{"formula": "Li3LaBi2", "sg": "P-3m1, #164", "xc": "r2SCAN", "average Bader volume of Li [Å^3]": 4.1, "average Bader volume of La [Å^3]": 25.4, "average Bader volume of Bi [Å^3]": 54.9}
{"formula": "Cu3Cr4Te8", "sg": "Imm2, #44", "xc": "r2SCAN", "average Bader volume of Cu [Å^3]": 15.9, "average Bader volume of Cr [Å^3]": 12.3, "average Bader volume of Te [Å^3]": 33.5}
{"formula": "RbHgI3·H2O", "sg": "Cc, #9", "xc": "r2SCAN+rVV10", "average Bader volume of Rb [Å^3]": 29.4, "average Bader volume of Hg [Å^3]": 27.5, "average Bader volume of O [Å^3]": 20.1, "average Bader volume of H [Å^3]": 2.9, "average Bader volume of I [Å^3]": 50.0}
{"formula": "EuCuScTe3", "sg": "Cmcm, #63", "xc": "r2SCAN+rVV10", "average Bader volume of Eu [Å^3]": 21.4, "average Bader volume of Cu [Å^3]": 15.2, "average Bader volume of Sc [Å^3]": 11.8, "average Bader volume of Te [Å^3]": 37.4}
{"formula": "Sr2Pt3CuZn4", "sg": "P-4m2, #115", "xc": "r2SCAN", "average Bader volume of Sr [Å^3]": 18.0, "average Bader volume of Pt [Å^3]": 26.9, "average Bader volume of Cu [Å^3]": 16.7, "average Bader volume of Zn [Å^3]": 14.8}
{"formula": "C11H6O4", "sg": "P-1, #2", "xc": "r2SCAN+rVV10", "average Bader volume of C [Å^3]": 8.8, "average Bader volume of H [Å^3]": 5.8, "average Bader volume of O [Å^3]": 16.3}
{"formula": "ZrIrPt2", "sg": "P4/mmm", "xc": "r2SCAN", "average Bader volume of Zr [Å^3]": 11.2, "average Bader volume of Ir [Å^3]": 17.6, "average Bader volume of Pt [Å^3]": 17.5}
{"formula": "MnRh6Sn", "sg": "P4/mmm, #123", "xc": "r2SCAN", "average Bader volume of Mn [Å^3]": 9.8, "average Bader volume of Rh [Å^3]": 15.2, "average Bader volume of Sn [Å^3]": 14.0}
{"formula": "Ag5TeO5", "sg": "C2/m, #12", "xc": "r2SCAN", "average Bader volume of Ag [Å^3]": 19.1, "average Bader volume of Te [Å^3]": 8.5, "average Bader volume of O [Å^3]": 11.9}
{"formula": "Hf2MoZn", "sg": "P4/mmm, #123", "xc": "r2SCAN", "average Bader volume of Hf [Å^3]": 15.7, "average Bader volume of Mo [Å^3]": 21.8, "average Bader volume of Zn [Å^3]": 19.5}
{"formula": "Ca2RhGe", "sg": "Amm2, #38", "xc": "r2SCAN", "average Bader volume of Ca [Å^3]": 15.5, "average Bader volume of Rh [Å^3]": 34.5, "average Bader volume of Ge [Å^3]": 31.9}
{"formula": "ZnGa4Al2", "sg": "P2_1/m, #11", "xc": "r2SCAN", "average Bader volume of Zn [Å^3]": 16.5, "average Bader volume of Ga [Å^3]": 19.6, "average Bader volume of Al [Å^3]": 14.0}